DFT results

Formula  Symmetry  Functional  Result
monoclinic CuMnY  C2/m  r2SCAN  unit cell volume 233.9 Å³; number of formula units Z 4; volume per atom 19.49 Å³
Ba2SrW2O9  R-3m  MACE-MPA-0+D3(BJ) (machine-learned potential)  unit cell volume (hexagonal axes, 42 atoms) 595.0 Å³
tetragonal Al₄Cu₅Hf  P4/mmm  vdW-DF2  unit cell volume (Z = 1) 149.3 Å³
monoclinic Ti₂ScNaO₆  P2₁/m  HSE06  unit cell volume (Z = 4) 413.6 Å³; volume per atom 10.34 Å³